Simulation summary

Li2AlSn in P4/mmm; DFT-r2SCAN; total magnetic moment 0.00 μB per formula unit